Simulation summary

Compound  Space group  Functional  r2SCAN+SOC band gap [eV]  experiment
Ba3Te2S  P-3m1  r2SCAN+SOC  1.68  -
Ba4SiP4  P42/nmc  r2SCAN+SOC  0.57  -
RbRhF4 (rubidium rhodium fluoride)  I4/mcm  r2SCAN+SOC  0.97  -
C20H34N4O8Pd  P-1  r2SCAN+SOC  2.47  -
K6O2BrCl  Cmmm  r2SCAN+SOC  1.51  -
TlAuI3 (thallium gold iodide)  C2/m  r2SCAN+SOC  0.62  -
gamma-Na2ZrF6  -  r2SCAN+SOC  7.23  -
Cd2Sn2SbP3  C2  r2SCAN+SOC  0.43  -
LiHgVO4 (lithium mercury vanadium oxide)  P-421m  r2SCAN+SOC  2.77  -
Lu3BiO3  C2/m  r2SCAN+SOC  0.27  -
Ag2TeO5  Cc  r2SCAN+SOC  0.54  -
SiO2  C2/m  r2SCAN+SOC  6.32  SiO2 (quartz, P3121): band gap = 9.0 eV (approximate)
Ba2CeThP4 (barium cerium thorium phosphide)  P2/m  r2SCAN+SOC  0.65  -
SnSi2As4  P-42m  r2SCAN+SOC  0.09  -